Calculations on CrFe5Pt6 (space group Cmmm) with r2SCAN meta-GGA yield a bare plasma frequency ωpl of 4.72 eV, a root-mean-square Fermi velocity of 4.41 ×10⁵ m/s, a figure of merit ρ0λ of 12.9 ×10⁻¹⁶ Ω m², a minimum plasma energy ħω_p of 4.39 eV, a maximum plasma energy ħω_p of 4.97 eV and a figure of merit ρλ along the optimal transport axis of 11.1 ×10⁻¹⁶ Ω m².
With r2SCAN meta-GGA, we obtain for orthorhombic Ti2Zn2Sn (space group Cmmm, orthorhombic) an avg. Bader charge (Ti) of 1.04 e, an avg. Bader charge (Zn) of -0.61 e and an avg. Bader charge (Sn) of -0.85 e.
With DD-RSH-CAM, we obtain for tetragonal CaO2 (space group I4/mmm, tetragonal) (at p = 12 GPa) a computed Eg (direct) of 6.876 eV.
With r²SCAN+rVV10, we obtain for rhombohedral Ba4Pt2Cl (space group R-3m, rhombohedral) a D(EF) of 0.44 per eV per atom.
With r2SCAN meta-GGA, we obtain for trigonal AgAuV2S4 (space group P-3m1, trigonal) a computed Eg^dir of 0.30 eV and a computed band-gap energy (incl. SOC) of 0.09 eV.
Calculations on amorphous Ge–Se–S (11 at.% Ge, 60 at.% Se and 29 at.% S) with r2SCAN meta-GGA (remark: a learned potential made the glass) yield a static dielectric constant ε0 of 6.62.
Calculations on holes in monoclinic Lu(SeO3)F (space group P21/m, monoclinic) with r²SCAN with spin–orbit coupling yield a Seebeck coefficient α for a doping density of 1e+18/cm³ at 900 K of 792 μV K⁻¹, a Seebeck coefficient α for a doping density of 1e+19/cm³ at 900 K of 594 μV K⁻¹, a Seebeck coefficient α for a doping density of 1e+20/cm³ at 900 K of 395 μV K⁻¹ and a Seebeck coefficient α for a doping density of 1e+21/cm³ at 900 K of 197 μV K⁻¹.
Calculations on tetragonal Sr2CeF8 (space group I-42m, tetragonal) with r²SCAN shifted to the HSE06 gap yield a threshold energy for direct absorption of 1 per micrometer of 4.98 eV, a computed absorption onset energy minus bandgap of 0.01 eV, a threshold energy for direct absorption of 10 per micrometer of 5.08 eV, a coefficient of direct absorption for 589 nm light of 0.00 per μm and an ideal solar conversion efficiency of a 0.5 micron thick PV cell without phonon-assisted absorption of 0.0 %.